Computed values

compound; symmetry; functional; result; lab value
cubic dinickel orthosilicate; No. 227; r2SCAN+U+rVV10; "density 5.36 g/cm³; energy above competing phases -18 meV/atom"; density = 5.346 g/cm³ (spinel, from X-ray cell)
cubic CoNiP; No. 216; DFT-r2SCAN; "density 7.18 g/cm³; energy above competing phases -16 meV/atom; cohesive energy 4.76 eV/atom; states at Fermi level 0.41 per eV per atom"; -
orthorhombic F₂Hg₂O; No. 63; DFT-r2SCAN; "density 10.47 g/cm³; energy above competing phases -14 meV/atom; cohesive energy 2.26 eV/atom"; -
hexagonal HgP₂; No. 186; optB86b-vdW; density 6.32 g/cm³; -
tetragonal protactinium diantimonide; No. 129; r2SCAN+rVV10; "density 9.72 g/cm³; energy above competing phases -126 meV/atom; cohesive energy 4.78 eV/atom; states at Fermi level 0.76 per eV per atom"; -
orthorhombic CdNaSb; No. 62; r2SCAN+rVV10; "density 5.39 g/cm³; energy above competing phases 10 meV/atom; cohesive energy 2.18 eV/atom"; -
cubic Ba₂GdO₆W; No. 225; DFT-r2SCAN; "density 7.79 g/cm³; cohesive energy 6.39 eV/atom"; -
rhombohedral Ba₄NaNb₃O₁₂; No. 160; DFT-r2SCAN; "density 5.91 g/cm³; energy above competing phases -10 meV/atom; cohesive energy 6.23 eV/atom"; -
double perovskite La₂NaO₆Os; -; DFT-PBE; "density 7.05 g/cm³; energy above competing phases -4 meV/atom; cohesive energy 6.06 eV/atom"; -
Nb3Ni4Ge2Sb2; Pmm2; DFT-r2SCAN; "density 7.76 g/cm³; cohesive energy 4.97 eV/atom; states at Fermi level 0.46 per eV per atom"; -
monoclinic europium oxide hydroxide; No. 11; r2SCAN+rVV10; "density 6.58 g/cm³; energy above competing phases -29 meV/atom; cohesive energy 5.07 eV/atom"; -
tetragonal AgAlMg₂; No. 139; DFT-r2SCAN; "density 4.11 g/cm³; cohesive energy 2.52 eV/atom; states at Fermi level 0.294 per eV per atom"; -